Calculated properties

| Formula | Symmetry | Functional | Result |
|---|---|---|---|
| Ca2MnSb2 | P42/mcm | r²SCAN | magnetic moment 0.00 μB/formula unit |
| Ba4Bi4CuIn | Pmmm | r²SCAN | total spin moment 0.00 μB per formula unit |
| CuLi3O8Rh4 | R-3m | r²SCAN | M_tot 0.00 μB per formula unit |
| CuF6KZn | R-3 | r²SCAN | total spin moment 0.00 μB/formula unit |